Q: What does r2SCAN+rVV10 give for Cu3Y3Sb4 (space group I-43d)?
A: The unit cell volume (40 atoms) is 864.4 Å³.

Task: estimate the PBE+D3(BJ) result for Bi4AsTe2Se2Br (space group Cm).
Answer: cell volume V (20 atoms) 607.3 Å³

Q: What does PBE give for FeCoNi2 (space group F-43m)?
A: The unit cell volume (16 atoms) is 179.1 Å³.

Task: estimate the PET-MAD-S 1.6 (machine-learned potential) result for SnScH5 (space group Immm).
Answer: volume of the unit cell (Z = 2) 180.0 Å³